First-principles data

* Sn4PbMgSe6 (space group C2/m): HSE06 hybrid DFT strong-absorption onset (α = 10 μm⁻¹) 1.474 eV, reflectance at 589 nm 52.18 %, real refractive index (589 nm) 5.158, extinction coefficient at 589 nm 2.285, real refractive index (193 nm) 1.058, extinction coefficient at 193 nm 1.586
* LuCl3 (space group Pmmn): r2SCAN+D3(BJ) strong-absorption onset (α = 10 μm⁻¹) 4.874 eV, reflectance at 589 nm 9.658 %, real refractive index (589 nm) 1.902, extinction coefficient at 589 nm 0.000, real refractive index (193 nm) 2.549, extinction coefficient at 193 nm 0.670
* SeO2 (selenium dioxide) (space group Pmc21), (100) in-plane biaxial strain of +1.5%, no out-of-plane cell relaxation: HSE06+D3 strong-absorption onset (α = 10 μm⁻¹) 5.688 eV, reflectance at 589 nm 9.519 %, real refractive index (589 nm) 1.892, extinction coefficient at 589 nm 0.000, real refractive index (193 nm) 2.357, extinction coefficient at 193 nm 0.877; vs lab value: unstrained SeO2 (P42/mbc): refractive index = 1.76 (at 589 nm)
* LiICl2 (space group P63/mmc), under an applied pressure of 2 GPa: TASK strong-absorption onset (α = 10 μm⁻¹) 4.234 eV, reflectance at 589 nm 11.55 %, real refractive index (589 nm) 2.030, extinction coefficient at 589 nm 0.016, real refractive index (193 nm) 0.965, extinction coefficient at 193 nm 0.418
* Sn2BiScSe2S3 (space group Cm): DFT (PBEsol) strong-absorption onset (α = 10 μm⁻¹) 1.056 eV, reflectance at 589 nm 48.86 %, real refractive index (589 nm) 4.376, extinction coefficient at 589 nm 2.308, real refractive index (193 nm) 1.016, extinction coefficient at 193 nm 1.769
* MgAl2SnO6 (space group P-3m1): r2SCAN+D3(BJ) strong-absorption onset (α = 10 μm⁻¹) 5.361 eV, reflectance at 589 nm 8.645 %, real refractive index (589 nm) 1.827, extinction coefficient at 589 nm 0.084, real refractive index (193 nm) 1.977, extinction coefficient at 193 nm 0.284
* In4Al2Sb3As3 (space group P-4m2), -1.2% biaxial strain in the (001) plane: TASK strong-absorption onset (α = 10 μm⁻¹) 2.262 eV, reflectance at 589 nm 30.31 %, real refractive index (589 nm) 3.407, real refractive index (193 nm) 1.436, extinction coefficient at 193 nm 2.551
* BaPb2Te3 (space group P-3m1), (0001) in-plane biaxial strain of +1%, no out-of-plane cell relaxation: r2SCAN meta-GGA strong-absorption onset (α = 10 μm⁻¹) 2.136 eV, reflectance at 589 nm 44.04 %, real refractive index (589 nm) 4.916, extinction coefficient at 589 nm 0.375, real refractive index (193 nm) 1.107, extinction coefficient at 193 nm 1.097
* Al4Ga2AsP5 (space group P1): r2SCAN meta-GGA strong-absorption onset (α = 10 μm⁻¹) 3.262 eV, reflectance at 589 nm 27.30 %, real refractive index (589 nm) 3.188, extinction coefficient at 589 nm 0.000, real refractive index (193 nm) 1.641, extinction coefficient at 193 nm 2.982
* BiSc3O6 (space group R-3): r2SCAN meta-GGA strong-absorption onset (α = 10 μm⁻¹) 4.235 eV, reflectance at 589 nm 15.35 %, real refractive index (589 nm) 2.288, extinction coefficient at 589 nm 0.000, real refractive index (193 nm) 2.236, extinction coefficient at 193 nm 1.633
* NiN4H6O4 (space group C2/m), under an applied pressure of 4 GPa: rev-vdW-DF2 strong-absorption onset (α = 10 μm⁻¹) 2.350 eV, reflectance at 589 nm 19.54 %, real refractive index (589 nm) 2.535, extinction coefficient at 589 nm 0.328, real refractive index (193 nm) 1.526, extinction coefficient at 193 nm 0.433
* LaIn2BiSe4 (space group P2/m): LAK strong-absorption onset (α = 10 μm⁻¹) 1.964 eV, reflectance at 589 nm 39.88 %, real refractive index (589 nm) 4.308, extinction coefficient at 589 nm 0.699, real refractive index (193 nm) 0.758, extinction coefficient at 193 nm 1.771
* MgGa2GeO6 (space group R-3): r2SCAN+rVV10 strong-absorption onset (α = 10 μm⁻¹) 5.196 eV, reflectance at 589 nm 9.229 %, real refractive index (589 nm) 1.873, extinction coefficient at 589 nm 0.000, real refractive index (193 nm) 2.100, extinction coefficient at 193 nm 0.315
* BaSrNH (space group P63mc): DD-r2SCANH strong-absorption onset (α = 10 μm⁻¹) 3.049 eV, reflectance at 589 nm 17.91 %, real refractive index (589 nm) 2.467, extinction coefficient at 589 nm 0.000, real refractive index (193 nm) 1.546, extinction coefficient at 193 nm 1.399
* ordered Sn0.5Ge0.5Se2 (space group I-4), 3/3 superlattice: GW (G₀W₀@r2SCAN) strong-absorption onset (α = 10 μm⁻¹) 3.036 eV, reflectance at 589 nm 21.83 %, real refractive index (589 nm) 2.754, extinction coefficient at 589 nm 0.000, real refractive index (193 nm) 1.985, extinction coefficient at 193 nm 1.908
* KNaLiAu3P2 (space group R3m): r2SCAN meta-GGA strong-absorption onset (α = 10 μm⁻¹) 1.159 eV, real refractive index (589 nm) 2.379, real refractive index (193 nm) 1.307, extinction coefficient at 193 nm 1.388